Calculated properties

Q: What does r2SCAN+U give for Cu7Lu24O48W (P1)?
A: The total spin moment is 1.00 μB/formula unit.

Q: What does r²SCAN give for Ge2O6Pt (P-31m)?
A: The total spin moment is 0.00 μB/formula unit.

Task: estimate the r2SCAN+rVV10 result for CoTe2 (P63mc).
Answer: total spin moment 0.00 μB/formula unit

Task: estimate the r2SCAN+rVV10 result for ThBi (Fm-3m).
Answer: total spin moment 0.00 μB/formula unit

Q: What does r2SCAN+rVV10 give for Cu9Se6Tl2 (P4/mmm)?
A: The total spin moment is 0.00 μB/formula unit.

Task: estimate the r²SCAN result for KNaO6Ru2 (P4/mmm).
Answer: total spin moment 0.00 μB/formula unit

Q: What does GGA-PBEsol give for Co4Rh2Ni5 (P1) (remark: another spin order may be lower)?
A: The total spin moment is 11.55 μB/formula unit.

Q: What does GGA-PBEsol give for Ni5Pu (P6/mmm) (remark: doubtful)?
A: The total spin moment is 3.09 μB/formula unit.

Task: estimate the r2SCAN+U+rVV10 result for Fe3Sb2O4Br4 (Cmce).
Answer: total spin moment 0.00 μB/formula unit

Q: What does r²SCAN give for Co2Ni4Pd3 (C2/m)?
A: The total spin moment is 7.91 μB/formula unit.

Q: What does r²SCAN give for B2O5Ti (Pbcn)?
A: The total spin moment is 0.00 μB/formula unit.

Q: What does GGA-PBE give for EuPt2In (Cmc21)?
A: The total spin moment is 0.00 μB/formula unit.

Task: estimate the r2SCAN+U result for Cu3K5O4 (P21).
Answer: total spin moment 0.00 μB/formula unit

Q: What does r²SCAN give for Fe2Pt7 (P-31m)?
A: The total spin moment is 9.30 μB/formula unit.

Task: estimate the LDA result for Fe3RuZn4 (P4/mmm) (remark: another spin order may be lower).
Answer: total spin moment 7.02 μB/formula unit

Q: What does r²SCAN give for orthorhombic FeLuO3?
A: The total spin moment is 0.00 μB/formula unit.